Calculated properties

1. cubic V₂NbFe [Fm-3m, #225]: r2SCAN meta-GGA wavenumber of the lowest-lying optical phonon at the Brillouin zone centre (negative if imaginary) 239.5 cm⁻¹
2. Mg4Te3O [P-43m]: HSE06 hybrid DFT wavenumber of the lowest-lying optical phonon at the Brillouin zone centre (negative if imaginary) 57.95 cm⁻¹
3. tetragonal Ge₂N₂S [I4/mmm, #139]: r2SCAN meta-GGA wavenumber of the lowest-lying optical phonon at the Brillouin zone centre (negative if imaginary) -208.0 cm⁻¹
4. Zr3TiO8 [P-43m], +1.6% biaxial strain in the (001) plane, other dimensions held: GGA-PBEsol wavenumber of the lowest-lying optical phonon at the Brillouin zone centre (negative if imaginary) 116.5 cm⁻¹, average high-frequency dielectric constant 5.854, orientationally averaged refractive index in the long-wavelength limit 2.419, optical anisotropy Δn (n_e − n_o) 0.005
5. trigonal Ba₂ZnH₆ [P-3m1, #164], +1.2% biaxial strain in the (0001) plane: GGA-PBEsol wavenumber of the lowest-lying optical phonon at the Brillouin zone centre (negative if imaginary) 99.31 cm⁻¹, average high-frequency dielectric constant 6.210, orientationally averaged refractive index in the long-wavelength limit 2.492, optical anisotropy Δn (n_e − n_o) -0.089
6. tetragonal Cs₂MoF₅ [P4/mmm, #123]: DFT-LDA (remark: not the ground state) wavenumber of the lowest-lying optical phonon at the Brillouin zone centre (negative if imaginary) 56.62 cm⁻¹
7. tetragonal Ba₂MgTe₂F₂ [P-4m2, #115]: GGA-PBEsol wavenumber of the lowest-lying optical phonon at the Brillouin zone centre (negative if imaginary) 58.28 cm⁻¹, average high-frequency dielectric constant 5.011, orientationally averaged refractive index in the long-wavelength limit 2.239, optical anisotropy Δn (n_e − n_o) -0.187
8. tetragonal CaZn₂In [P4/mmm, #123]: HSE06 hybrid DFT wavenumber of the lowest-lying optical phonon at the Brillouin zone centre (negative if imaginary) 49.94 cm⁻¹